Calculated properties

Cu2Ni3Pd3Pt4 in I4/mmm, No. 139 was studied in HSE06 (remark: doubtful), where its volume of the conventional unit cell equals 333.8 Å³ and its number of formula units Z equals 2.